First-principles data

When NdAg2Ge2 (I4/mmm, tetragonal) is calculated with r2SCAN, the 50 K vibrational entropy is 30.5 J/(mol K), the 100 K vibrational entropy is 84.0 J/(mol K), the 200 K vibrational entropy is 158.0 J/(mol K), the 298 K vibrational entropy is 205.5 J/(mol K), the 600 K vibrational entropy is 291.0 J/(mol K) and the 1000 K vibrational entropy is 354.5 J/(mol K).
We ran r²SCAN+rVV10 on Ca6Te5 (C2/m, monoclinic) and found that its 50 K vibrational entropy is 64 J/(mol K), its 100 K vibrational entropy is 178 J/(mol K), its 200 K vibrational entropy is 341 J/(mol K), its 298 K vibrational entropy is 444 J/(mol K), its 600 K vibrational entropy is 634 J/(mol K) and its 1000 K vibrational entropy is 772 J/(mol K).
When Cr2NiIr8 (C2/m, monoclinic) is calculated with r2SCAN, the E above hull is 80 meV per atom, the cohesion energy is 6.35 eV atom⁻¹, the total DOS at the Fermi energy is 0.92 per eV per atom, the unenhanced Sommerfeld coefficient γ is 23.9 mJ/(mol K²), the mass per unit volume is 18.83 g cm⁻³ and the formation energy E_f calculated with spin–orbit coupling (SOC) is -0.114 eV atom⁻¹.
We ran r2SCAN on BaNiPtGe2 (I-4m2, tetragonal) and found that its E above hull is 100 meV per atom, its cohesion energy is 4.64 eV atom⁻¹, its total DOS at the Fermi energy is 0.57 per eV per atom, its unenhanced Sommerfeld coefficient γ is 6.75 mJ/(mol K²), its mass per unit volume is 8.29 g cm⁻³ and its formation energy E_f calculated with spin–orbit coupling (SOC) is -0.607 eV atom⁻¹.
We ran r2SCAN on Ni2CuAl (Pmmm, orthorhombic) and found that its lowest zone-center optical phonon frequency (negative if imaginary) is 182.3 cm-1, its average linear CTE at room temperature is 11.13 10⁻⁶/K, its mean Gruneisen parameter ⟨γ⟩ (300 K) is 1.838, its constant-pressure heat capacity (Cp) at room temperature is 92.76 J/(mol K) and its S at 298.15 K is 107.76 J/(mol K).
We ran r2SCAN on Sr2LaBiO6 (P21/c, monoclinic) and found that its 50 K vibrational entropy is 25 J/(mol K), its 100 K vibrational entropy is 81 J/(mol K), its 200 K vibrational entropy is 183 J/(mol K), its 298 K vibrational entropy is 263 J/(mol K), its 600 K vibrational entropy is 422 J/(mol K) and its 1000 K vibrational entropy is 546 J/(mol K).
When Y8SnSb5 (I-4, tetragonal) is calculated with r²SCAN+rVV10, the E above hull is 40 meV per atom, the cohesion energy is 4.89 eV atom⁻¹, the total DOS at the Fermi energy is 0.57 per eV per atom, the unenhanced Sommerfeld coefficient γ is 18.6 mJ/(mol K²), the mass per unit volume is 6.13 g cm⁻³ and the formation energy E_f calculated with spin–orbit coupling (SOC) is -1.160 eV atom⁻¹.
When Ni3Sn2 with Ag on 5 of 12 Ni sites is calculated with r2SCAN (remark: it fails the test of stability), the volume change relative to the constituent elements is -9.31 %, the formation energy relative to the pure elements is -0.1005 eV/atom and the energy relative to competing phases is 0.094 eV/atom.
We ran r2SCAN on Rh2VIn (I4/mmm) and found that its E above hull is 54 meV per atom, its cohesion energy is 4.91 eV atom⁻¹, its total DOS at the Fermi energy is 0.54 per eV per atom, its unenhanced Sommerfeld coefficient γ is 5.12 mJ/(mol K²) and its mass per unit volume is 10.22 g cm⁻³.
We ran r²SCAN, quasi-harmonic to first order, at constant pressure, with the electrons' part, if any on V6MnGa (Pm-3, cubic) and found that its r2SCAN isobaric heat capacity at room temperature is 187.2 J/(mol K).
We ran r2SCAN on CeEuF6 (Fm-3m, cubic) and found that its E above hull is 90 meV per atom, its cohesion energy is 5.54 eV atom⁻¹, its total DOS at the Fermi energy is 1.38 per eV per atom, its unenhanced Sommerfeld coefficient γ is 26.08 mJ/(mol K²) and its mass per unit volume is 3.59 g cm⁻³.
When Zr2AsP (P63/mmc) is calculated with r2SCAN, the E above hull is 0.0 meV per atom, the cohesion energy is 5.91 eV atom⁻¹, the total DOS at the Fermi energy is 0.27 per eV per atom, the unenhanced Sommerfeld coefficient γ is 2.56 mJ/(mol K²) and the mass per unit volume is 6.15 g cm⁻³.
We ran PBEsol+DMFT on MnCoAl4 (P4/mmm, tetragonal) and found that its electronic specific-heat coefficient γ is 35.400 mJ/(mol K²).
When BaCaMo4O8 (Amm2) is calculated with PBEsol+DMFT, the electronic specific-heat coefficient γ is 16.76 mJ/(mol K²).
We ran r²SCAN+rVV10 on CdI2 (P-3m1) and found that its 50 K vibrational entropy is 37.8 J/(mol K), its 100 K vibrational entropy is 78.6 J/(mol K), its 200 K vibrational entropy is 126.9 J/(mol K), its 298 K vibrational entropy is 156.3 J/(mol K), its 600 K vibrational entropy is 208.2 J/(mol K) and its 1000 K vibrational entropy is 246.3 J/(mol K). As measured, CdI2 (CdI2 type, P-3m1) has a standard entropy of 38.5 cal/(mol K) (298 K).
We ran r2SCAN on Mg4CuAu (I422, tetragonal) and found that its E above hull is 39 meV per atom, its cohesion energy is 2.65 eV atom⁻¹, its total DOS at the Fermi energy is 0.34 per eV per atom, its unenhanced Sommerfeld coefficient γ is 4.80 mJ/(mol K²), its mass per unit volume is 5.25 g cm⁻³ and its formation energy E_f calculated with spin–orbit coupling (SOC) is -0.298 eV atom⁻¹.